Calculated properties

Calculations on Mn<sub>4</sub>Ir<sub>2</sub>GaSi [P-4m2, No. 115] with r²SCAN yield a ΔE<sub>hull</sub> of 4 meV/atom, a cohesive energy of the solid of 4.82 eV per atom, an electronic DOS g(E<sub>F</sub>) of 0.21 per eV per atom, a Sommerfeld constant without mass enhancement of 3.92 mJ/(mol K²), a crystallographic density D<sub>x</sub> of 10.86 g/cc and an E<sub>form</sub> (SOC) of -0.482 eV per atom. Calculations on ZrNbIr6 [P4/mmm] with r²SCAN yield a ΔE<sub>hull</sub> of 0.0 meV/atom, a cohesive energy of the solid of 7.61 eV per atom, an electronic DOS g(E<sub>F</sub>) of 0.47 per eV per atom, a Sommerfeld constant without mass enhancement of 8.96 mJ/(mol K²), a crystallographic density D<sub>x</sub> of 18.34 g/cc and an E<sub>form</sub> (SOC) of -0.745 eV per atom. Calculations on Hf<sub>2</sub>ZrNiPd<sub>3</sub>As<sub>4</sub> [Pm, No. 6] with r²SCAN yield a ΔE<sub>hull</sub> of 16 meV/atom, a cohesive energy of the solid of 5.11 eV per atom, an electronic DOS g(E<sub>F</sub>) of 0.09 per eV per atom, a Sommerfeld constant without mass enhancement of 2.3 mJ/(mol K²), a crystallographic density D<sub>x</sub> of 9.65 g/cc and an E<sub>form</sub> (SOC) of -0.850 eV per atom. Calculations on KNa3Rh2O6 [C2/m] with r²SCAN yield a ΔE<sub>hull</sub> of 26 meV/atom, a cohesive energy of the solid of 4.02 eV per atom, an electronic DOS g(E<sub>F</sub>) of 0.06 per eV per atom, a Sommerfeld constant without mass enhancement of 1.8 mJ/(mol K²) and a crystallographic density D<sub>x</sub> of 4.78 g/cc. With r²SCAN, we obtain for Ca<sub>3</sub>Ga<sub>2</sub>Ge<sub>2</sub> [C2/m, No. 12] a ΔE<sub>hull</sub> of 57 meV/atom, a cohesive energy of the solid of 3.46 eV per atom, an electronic DOS g(E<sub>F</sub>) of 0.29 per eV per atom, a Sommerfeld constant without mass enhancement of 4.83 mJ/(mol K²) and a crystallographic density D<sub>x</sub> of 3.99 g/cc. Calculations on CoRuAl<sub>2</sub> [P4/mmm, No. 123] with r²SCAN yield a ΔE<sub>hull</sub> of 9 meV/atom, a cohesive energy of the solid of 5.18 eV per atom, an electronic DOS g(E<sub>F</sub>) of 0.40 per eV per atom, a Sommerfeld constant without mass enhancement of 3.76 mJ/(mol K²) and a crystallographic density D<sub>x</sub> of 7.13 g/cc. Calculations on La<sub>5</sub>In<sub>4</sub>Ge [P4/mmm, No. 123] with r²SCAN yield a ΔE<sub>hull</sub> of 61 meV/atom, a cohesive energy of the solid of 3.99 eV per atom, an electronic DOS g(E<sub>F</sub>) of 0.49 per eV per atom, a Sommerfeld constant without mass enhancement of 11.6 mJ/(mol K²) and a crystallographic density D<sub>x</sub> of 6.81 g/cc. Calculations on Fe<sub>2</sub>VTe<sub>4</sub> [C2/m, No. 12] with r²SCAN yield a ΔE<sub>hull</sub> of 70 meV/atom, a cohesive energy of the solid of 3.54 eV per atom, an electronic DOS g(E<sub>F</sub>) of 0.46 per eV per atom, a Sommerfeld constant without mass enhancement of 7.56 mJ/(mol K²), a crystallographic density D<sub>x</sub> of 6.15 g/cc and an E<sub>form</sub> (SOC) of -0.233 eV per atom. With r²SCAN, we obtain for Mn<sub>5</sub>B<sub>6</sub> [Cmmm, No. 65] a ΔE<sub>hull</sub> of 17 meV/atom, a cohesive energy of the solid of 5.26 eV per atom, an electronic DOS g(E<sub>F</sub>) of 0.29 per eV per atom, a Sommerfeld constant without mass enhancement of 7.6 mJ/(mol K²) and a crystallographic density D<sub>x</sub> of 6.24 g/cc. With r²SCAN, we obtain for YRuSi<sub>2</sub> [Pnma, No. 62] a ΔE<sub>hull</sub> of 31 meV/atom, a cohesive energy of the solid of 5.81 eV per atom, an electronic DOS g(E<sub>F</sub>) of 0.42 per eV per atom, a Sommerfeld constant without mass enhancement of 3.96 mJ/(mol K²) and a crystallographic density D<sub>x</sub> of 5.89 g/cc. Calculations on RbAg<sub>2</sub>Br<sub>4</sub> [P4<sub>2</sub>/mmc, No. 131] with r2SCAN+rVV10 yield a ΔE<sub>hull</sub> of 130 meV/atom, a cohesive energy of the solid of 2.61 eV per atom, an electronic DOS g(E<sub>F</sub>) of 0.70 per eV per atom, a Sommerfeld constant without mass enhancement of 11.62 mJ/(mol K²) and a crystallographic density D<sub>x</sub> of 4.17 g/cc. Calculations on SrZnGaAl<sub>2</sub> [I4mm, No. 107] with r²SCAN yield a ΔE<sub>hull</sub> of 0.0 meV/atom, a cohesive energy of the solid of 3.07 eV per atom, an electronic DOS g(E<sub>F</sub>) of 0.23 per eV per atom, a Sommerfeld constant without mass enhancement of 2.75 mJ/(mol K²) and a crystallographic density D<sub>x</sub> of 4.49 g/cc.